Q: What does r2SCAN+rVV10 give for triclinic C$_{22}$H$_{12}$MnO$_8$ (space group P-1)?
A: The vibrational entropy at 50 K is 39 J/(mol K), the vibrational entropy at 100 K is 120 J/(mol K), the vibrational entropy at 200 K is 275 J/(mol K), the vibrational entropy at 298 K is 421 J/(mol K), the vibrational entropy at 600 K is 813 J/(mol K) and the vibrational entropy at 1000 K is 1213 J/(mol K).

Q: What does r2SCAN+rVV10 give for orthorhombic SrGaAs (space group Pnma)?
A: The vibrational entropy at 50 K is 14.4 J/(mol K), the vibrational entropy at 100 K is 44.4 J/(mol K), the vibrational entropy at 200 K is 88.2 J/(mol K), the vibrational entropy at 298 K is 116.4 J/(mol K), the vibrational entropy at 600 K is 167.7 J/(mol K) and the vibrational entropy at 1000 K is 205.8 J/(mol K).

Q: What does r2SCAN give for orthorhombic calcium ruthenium trioxide (CaRuO3) (space group Pnma)?
A: The vibrational entropy at 50 K is 3.5 J/(mol K), the vibrational entropy at 100 K is 18.5 J/(mol K), the vibrational entropy at 200 K is 59.5 J/(mol K), the vibrational entropy at 298 K is 95.5 J/(mol K), the vibrational entropy at 600 K is 172.5 J/(mol K) and the vibrational entropy at 1000 K is 234.0 J/(mol K).

Q: What does r2SCAN+rVV10 give for monoclinic Tl$_2$Hg$_3$S$_4$ (space group C2/c)?
A: The vibrational entropy at 50 K is 109.8 J/(mol K), the vibrational entropy at 100 K is 207.9 J/(mol K), the vibrational entropy at 200 K is 336.6 J/(mol K), the vibrational entropy at 298 K is 420.3 J/(mol K), the vibrational entropy at 600 K is 572.4 J/(mol K) and the vibrational entropy at 1000 K is 686.7 J/(mol K).